Crystal	Symmetry	Case	Theory	Result
Si-I	-	carbon–hydrogen complex (C_Si–H_i)	HSE	pair binding energy (Fermi energy at the valence band edge, > 0 is attractive) 0.45 eV; pair binding energy (Fermi energy at mid-gap, > 0 is attractive) 0.79 eV; pair binding energy (Fermi energy at the conduction band edge, > 0 is attractive) 0.70 eV; pair binding energy (neutral pair from neutral constituents, > 0 is attractive) 1.17 eV
Sc6MnGa5	Immm	-	r²SCAN	C11 155 GPa; C12 78.4 GPa; C13 13.4 GPa; C22 92.4 GPa; C23 67.8 GPa; C33 152 GPa